First-principles data

Within DFT-r2SCAN, Cu1 Sb3 Zr2 in P-4m2, No. 115 is found to have a cell volume V (Z = 1) of 133.1 Å³ and a volume per atom of 22.18 Å³.
alpha-ditantalum carbide was studied in MS-PBEl, where its cell volume V (3 atoms) equals 41.21 Å³ and its volume per atom equals 13.74 Å³.
BiRuO5 in Cc was studied in r2SCAN+rVV10, where its cell volume V (28 atoms) equals 331.0 Å³.
Within DFT-PBEsol, Cu1 Mg1 Pt1 Sc1 in F-43m, No. 216 is found to have a cell volume V of 256.8 Å³, a number of formula units Z of 4 and a volume per atom of 16.05 Å³.
Li2Sr4Mg6N7 in P3m1 was studied in DFT-r2SCAN, where its cell volume V (Z = 1) equals 289.8 Å³.
Ag1 Au5 Ga2 in Immm, No. 71 was studied in DFT-r2SCAN, where its cell volume V (Z = 2) equals 278.9 Å³.
Within DFT-HSE06, Sn1 Sr1 Te2 in Cm, No. 8 is found to have a cell volume V (8 atoms) of 288.4 Å³ and a volume per atom of 36.05 Å³.
Within r2SCANh, Na1 Pb1 Y1 in F-43m, No. 216 is found to have a cell volume V (Z = 4) of 387.8 Å³.
Mg1 Nb2 Ni3 in P4/mmm, No. 123 was studied in PET-OMAD-S (machine-learned potential), where its cell volume V (6 atoms) equals 82.48 Å³.
Within LAK, Cs2SnCl4Br2 in I4/mmm is found to have a cell volume V (Z = 2) of 589.1 Å³.
Within PBEsol+U, Mo1 O6 V2 in P-31m, No. 162 is found to have a cell volume V of 91.20 Å³ and a number of atoms in the cell of 9.
Mo1 O6 Ra2 Y1 in Fm-3m, No. 225 was studied in DFT-HSE06, where its cell volume V equals 601.0 Å³, its number of atoms in the cell equals 40 and its volume per atom equals 15.03 Å³.
Within SOGGA, Ga1 Pt2 Sn1 in Fdd2, No. 43 is found to have a cell volume V (Z = 16) of 1147 Å³ and a volume per atom of 17.92 Å³.
P5 Sn4 in C2/m, No. 12 was studied in SevenNet-l3i5 (machine-learned potential) (remark: doubtful: it relaxed to a cell whose proportions differ from the given one's by over 8%), where its cell volume V equals 426.4 Å³ and its number of formula units Z equals 2.
B1 lead monoselenide was studied in DFT-PBE, where its cell volume V equals 240.4 Å³ and its number of atoms in the cell equals 8.
Mo2 W5 in Fmmm, No. 69 was studied in DFT-PBE, where its cell volume V (Z = 4) equals 449.2 Å³ and its volume per atom equals 16.04 Å³.
Within r2SCAN+D4, C3HSe in Cmcm is found to have a cell volume V (Z = 8) of 590.4 Å³.
Within MACE-MPA-0 (machine-learned potential), Ge1 Hf1 O8 Zr2 in C222, No. 21 is found to have a cell volume V (Z = 2) of 329.5 Å³.
Al3 H2 K1 O12 Si3 in Cc, No. 9 was studied in DFT-r2SCAN, where its cell volume V (84 atoms) equals 937.4 Å³.
Within DFT-r2SCAN, Cs2 F12 Rb1 Rh3 in R-3m, No. 166 is found to have a cell volume V (hexagonal axes) of 925.6 Å³ and a number of atoms in the cell of 54.
Zn8Se7S in F-43m was studied in r2SCANh, where its cell volume V equals 1429 Å³ and its number of atoms in the cell equals 64.
Cr1 Cs2 O3 S1 in C2/m, No. 12 was studied in DFT-PBE, where its cell volume V (28 atoms) equals 792.4 Å³ and its volume per atom equals 28.30 Å³.
Within DFT-PBE, TiNiSi-type MnCoSi is found to have a cell volume V of 143.1 Å³, a number of formula units Z of 4 and a volume per atom of 11.92 Å³.
HfZr3O8 in P-42m was studied in SevenNet-0+D3(BJ) (machine-learned potential), where its cell volume V equals 136.2 Å³ and its number of formula units Z equals 1.
galena (lead monosulfide) in Fm-3m, No. 225 was studied in DFT-PBEsol, where its cell volume V equals 206.2 Å³ and its number of atoms in the cell equals 8.
Pb3 S3 Se2 Sn2 in C2/m, No. 12 was studied in DFT-PBEsol, where its cell volume V (20 atoms) equals 518.8 Å³.
YSi5 in P1 was studied in DFT-r2SCAN, where its cell volume V (Z = 9) equals 1112 Å³.
Within r2SCAN+rVV10, Cs2 In4 Pt3 Sb1 in R-3m, No. 166 is found to have a cell volume V (hexagonal axes, 30 atoms) of 865.5 Å³ and a volume per atom of 28.85 Å³.
Within MACE-MPA-0 (machine-learned potential), Cd2 S3 Se1 Sn2 in Pm, No. 6 is found to have a cell volume V of 189.6 Å³ and a number of formula units Z of 1.
Within PET-MAD-S 1.6 (machine-learned potential), C2 Hf1 Ta1 in P-4m2, No. 115 is found to have a cell volume V (4 atoms) of 59.40 Å³ and a volume per atom of 14.85 Å³.
Within PET-OMat-S (machine-learned potential), CoPd in Fd-3m is found to have a cell volume V (32 atoms) of 428.0 Å³ and a volume per atom of 13.38 Å³.
Hg2Mg3S4Se in R3m was studied in WC, where its cell volume V (hexagonal axes, 30 atoms) equals 745.5 Å³.